First-principles data

compound & symmetry & theory & result \\
\hline
NiCs$_{3}$O$_{2}$ & P4$_{2}$/mnm & r2SCAN & cell volume 334.4 Å³; number of formula units Z 2 \\
KNa7Be4I16 & Pm & r²SCAN+rVV10 & cell volume 1002 Å³; number of formula units Z 1; volume per atom 35.79 Å³ \\
InCr$_{6}$P$_{4}$ & P-6m2 & PBE & cell volume (Z = 1) 140.9 Å³ \\
PdPtHfZn & F-43m & r2SCAN & cell volume 257.9 Å³; number of atoms in the cell 16 \\
Pt2SiGe2 & Cm & BEEF-vdW & cell volume 384.9 Å³; number of atoms in the cell 20 \\
CdAs & Pbca & PBE & cell volume 396.0 Å³; number of atoms in the cell 16 \\
NpCs$_{2}$O$_{2}$F$_{4}$ & C2/m & r2SCAN & cell volume 365.2 Å³; number of formula units Z 2 \\
Lu$_{2}$LaF$_{3}$At$_{6}$ & Cm & rVV10 & cell volume (24 atoms) 735.0 Å³ \\